DFT results

tetragonal GdCu4Ga4Al4 (space group I4/mmm) by PBE+U -> maximum site-projected spin moment 6.930 μ_B
rhombohedral CoAlO3 (space group R3c) by r2SCAN -> static relative permittivity 10.2
O3-NaRhO2, -4.5% biaxial strain in the (0001) plane, other dimensions held by PBEsol -> electron band mass 0.76 m_0
trigonal HfWNbC3 (space group P3m1) by PET-OMAD-S (machine-learned potential) -> elastic stiffness c44 201.2 GPa, ν (Hill average) 0.265, speed of sound (longitudinal, polycrystalline) 6.385 km s⁻¹, S-wave velocity of the polycrystalline material 3.610 km s⁻¹, Debye temperature from elastic constants 535.8 K
2H-SiGe, -0.8% biaxial strain in the (0001) plane by SevenNet-0 (machine-learned potential) -> mean atomic volume 21.8 Å3/atom
CaAuBi (space group F-43m) by r2SCAN -> net magnetization 0.00 μB/atom
orthorhombic CsNaTiO3 (space group Cmcm) by r2SCAN -> mean atomic volume 15.8 Å3/atom
ScPtGe (space group Pnma) by r2SCAN -> mass density 9.88 g/cm3, energy above the convex hull of competing phases 31 meV/atom, E_coh 5.65 eV per atom, total density of states (TDOS) at EF 0.41 per eV per atom